Task: estimate the r2SCAN+rVV10 result for C8H14CdO12 in P-1.
Answer: electron effective mass m* 6.80 m₀

Q: What does r2SCAN give for an interstitial nitrogen atom in CaGd4O7 in P-1, no. 2?
A: The Δμ_tot of the cell upon incorporation of a single N atom is -1 μ_B.

Task: estimate the r2SCAN result for Al2Ni3Ti in P-3m1, no. 164 (remark: 95% if the elements aren't told apart).
Answer: area fraction of the dominant facet family in the Wulff shape 48.6 %

Task: estimate the r2SCAN result for AgCu3Ge4Y2 in P-4m2, no. 115.
Answer: CIELAB lightness L* 78, CIELAB red-green coordinate a* 2, CIE 1976 b* coordinate 1 and chroma in the CIE L*a*b* colour space 2

Q: What does r2SCAN+rVV10 give for CsSe4TiY in P21/m, no. 11?
A: The electron effective mass along [010] is 1.1 m₀, the conduction-band effective mass at 10° from the a axis is 3.8 m₀ and the effective electron mass at 10° to the ab-plane normal is 12 m₀.

Task: estimate the r2SCAN+rVV10 result for hexagonal Hf (0001)/tetragonal Zr2Ni (101).
Answer: interface separation energy 3.41 J/m², shortest interatomic distance across the interface 2.54 Å and interfacial contact potential 0.98 eV

Q: What does HSE06 give for BeF6Ni in Pbca, no. 61?
A: The calculated minimum direct energy gap is 3.85 eV.

Q: What does r2SCAN+rVV10 give for ScPSe2S2 in P-1 (at 300 K)?
A: The median heat-carrier speed in the least thermally conductive direction is 1.2 km/s and the κ-weighted median phonon lifetime for transport along the least conductive direction is 21 ps.

Q: What does r2SCAN give for InMgSm in P-62m, no. 189?
A: The quasi-static Q_LSPR (−ε_1/ε_2) at 633 nm is 0.05, the absorptance averaged over the solar spectrum in the opaque limit is 41 %, the daylight transmittance of a 10 nm film is 20 %, the width of the hyperbolic region is 0.00 eV and the absorptive part ε_2 of the interband dielectric function averaged from 800 to 2500 nm is 36.

Task: estimate the r2SCAN result for magnesium metavanadate in P-3, no. 147.
Answer: magnetization M 0.0 μB per atom

Task: estimate the r2SCAN+rVV10 result for tetragonal Nb5Te4 (110)/tetragonal LaCuOSe (100).
Answer: shortest interatomic distance across the interface 2.16 Å and interface dipole barrier 0.97 eV

Q: What does r2SCAN give for Cu5O18Te3Zn4(100) in C2/c, no. 15?
A: The surface energy γ is 0.9 J/m².